DFT results

## kilchoanite (tricalcium disilicate)
r²SCAN results
rms atomic displacement of calcium per Cartesian direction at 298 K: 0.085 Å
rms atomic displacement of silicon per Cartesian direction at 298 K: 0.070 Å
rms atomic displacement of oxygen per Cartesian direction at 298 K: 0.089 Å

## tetragonal Pt2BaS3 in P4_12_12
r²SCAN results
rms atomic displacement of barium per Cartesian direction at 298 K: 0.144 Å
rms atomic displacement of platinum per Cartesian direction at 298 K: 0.093 Å
rms atomic displacement of sulfur per Cartesian direction at 298 K: 0.112 Å

## orthorhombic Ga2BaO3S in Imm2
r²SCAN results
rms atomic displacement of barium per Cartesian direction at 298 K: 0.100 Å
rms atomic displacement of gallium per Cartesian direction at 298 K: 0.084 Å
rms atomic displacement of oxygen per Cartesian direction at 298 K: 0.113 Å
rms atomic displacement of sulfur per Cartesian direction at 298 K: 0.096 Å

## cubic GaIrTiMg in F-43m
r²SCAN results
rms atomic displacement of magnesium per Cartesian direction at 298 K: 0.089 Å
rms atomic displacement of titanium per Cartesian direction at 298 K: 0.076 Å
rms atomic displacement of iridium per Cartesian direction at 298 K: 0.084 Å
rms atomic displacement of gallium per Cartesian direction at 298 K: 0.105 Å

## anticotunnite lithium sulfide
r²SCAN results
rms atomic displacement of lithium per Cartesian direction at 298 K: 0.144 Å
rms atomic displacement of sulfur per Cartesian direction at 298 K: 0.101 Å

## tetragonal Au4Ti in I4/m
r²SCAN results
rms atomic displacement of titanium per Cartesian direction at 298 K: 0.080 Å
rms atomic displacement of gold per Cartesian direction at 298 K: 0.084 Å

## tetragonal Cr2YSi2 in I4/mmm
r²SCAN results
rms atomic displacement of yttrium per Cartesian direction at 298 K: 0.069 Å
rms atomic displacement of chromium per Cartesian direction at 298 K: 0.072 Å
rms atomic displacement of silicon per Cartesian direction at 298 K: 0.073 Å

## Sr2NbN3 in C2/c
r²SCAN results
rms atomic displacement of strontium per Cartesian direction at 298 K: 0.092 Å
rms atomic displacement of niobium per Cartesian direction at 298 K: 0.068 Å
rms atomic displacement of nitrogen per Cartesian direction at 298 K: 0.102 Å

## trigonal NiAs2O6 in P-31m
r2SCAN+U results
rms atomic displacement of nickel per Cartesian direction at 298 K: 0.066 Å
rms atomic displacement of arsenic per Cartesian direction at 298 K: 0.053 Å
rms atomic displacement of oxygen per Cartesian direction at 298 K: 0.065 Å

## triclinic calcium manganese pyrophosphate in P-1
r2SCAN+U results
rms atomic displacement of calcium per Cartesian direction at 298 K: 0.098 Å
rms atomic displacement of manganese per Cartesian direction at 298 K: 0.086 Å
rms atomic displacement of phosphorus per Cartesian direction at 298 K: 0.073 Å
rms atomic displacement of oxygen per Cartesian direction at 298 K: 0.096 Å

## trigonal Ag2SrSe2 in P-3m1
r2SCAN+rVV10 results
rms atomic displacement of silver per Cartesian direction at 298 K: 0.151 Å
rms atomic displacement of strontium per Cartesian direction at 298 K: 0.107 Å
rms atomic displacement of selenium per Cartesian direction at 298 K: 0.108 Å

## trigonal Ac4O2S3F2 in P-3m1
r²SCAN results
rms atomic displacement of actinium per Cartesian direction at 298 K: 0.073 Å
rms atomic displacement of oxygen per Cartesian direction at 298 K: 0.088 Å
rms atomic displacement of sulfur per Cartesian direction at 298 K: 0.089 Å
rms atomic displacement of fluorine per Cartesian direction at 298 K: 0.103 Å

## orthorhombic rubidium hydroxide in Cmc2_1
r²SCAN results
rms atomic displacement of rubidium per Cartesian direction at 298 K: 0.152 Å
rms atomic displacement of oxygen per Cartesian direction at 298 K: 0.168 Å
rms atomic displacement of hydrogen per Cartesian direction at 298 K: 0.182 Å

## orthorhombic potassium yttrium pentafluoride in Pnma
r²SCAN results
rms atomic displacement of potassium per Cartesian direction at 298 K: 0.124 Å
rms atomic displacement of yttrium per Cartesian direction at 298 K: 0.090 Å
rms atomic displacement of fluorine per Cartesian direction at 298 K: 0.123 Å

## orthorhombic FeMn5 in Cmmm
r²SCAN results
rms atomic displacement of manganese per Cartesian direction at 298 K: 0.081 Å
rms atomic displacement of iron per Cartesian direction at 298 K: 0.075 Å

## monoclinic ScCu2O4 in C2/c
r²SCAN results
rms atomic displacement of copper per Cartesian direction at 298 K: 0.064 Å
rms atomic displacement of scandium per Cartesian direction at 298 K: 0.067 Å
rms atomic displacement of oxygen per Cartesian direction at 298 K: 0.073 Å

## monoclinic GaScLa2O6 in P2_1/c
r²SCAN results
rms atomic displacement of lanthanum per Cartesian direction at 298 K: 0.072 Å
rms atomic displacement of scandium per Cartesian direction at 298 K: 0.061 Å
rms atomic displacement of gallium per Cartesian direction at 298 K: 0.060 Å
rms atomic displacement of oxygen per Cartesian direction at 298 K: 0.082 Å

## monoclinic Pt2Ca2Ge in C2/c
r²SCAN results
rms atomic displacement of calcium per Cartesian direction at 298 K: 0.100 Å
rms atomic displacement of platinum per Cartesian direction at 298 K: 0.086 Å
rms atomic displacement of germanium per Cartesian direction at 298 K: 0.092 Å

## CaPd(BO3)2 in R-3
r²SCAN results
rms atomic displacement of calcium per Cartesian direction at 298 K: 0.079 Å
rms atomic displacement of palladium per Cartesian direction at 298 K: 0.056 Å
rms atomic displacement of boron per Cartesian direction at 298 K: 0.071 Å
rms atomic displacement of oxygen per Cartesian direction at 298 K: 0.081 Å

## fluorite-type platinum dialuminide in Fm-3m
r²SCAN results
rms atomic displacement of platinum per Cartesian direction at 298 K: 0.076 Å
rms atomic displacement of aluminum per Cartesian direction at 298 K: 0.084 Å

## orthorhombic In3Au3Sr in Pmmn
r²SCAN results
rms atomic displacement of strontium per Cartesian direction at 298 K: 0.120 Å
rms atomic displacement of gold per Cartesian direction at 298 K: 0.123 Å
rms atomic displacement of indium per Cartesian direction at 298 K: 0.111 Å

## Ca2MgO3 in P-3m1
r²SCAN results
rms atomic displacement of calcium per Cartesian direction at 298 K: 0.067 Å
rms atomic displacement of magnesium per Cartesian direction at 298 K: 0.081 Å
rms atomic displacement of oxygen per Cartesian direction at 298 K: 0.074 Å

## cubic Fr2AgCmCl6 in Fm-3m
r2SCAN+rVV10 results
rms atomic displacement of francium per Cartesian direction at 298 K: 0.170 Å
rms atomic displacement of silver per Cartesian direction at 298 K: 0.140 Å
root-mean-square displacement of Cm along one axis at 298 K: 0.116 Å
rms atomic displacement of chlorine per Cartesian direction at 298 K: 0.184 Å

## SrWN3 in C2/m
r²SCAN results
rms atomic displacement of strontium per Cartesian direction at 298 K: 0.084 Å
rms atomic displacement of tungsten per Cartesian direction at 298 K: 0.062 Å
rms atomic displacement of nitrogen per Cartesian direction at 298 K: 0.085 Å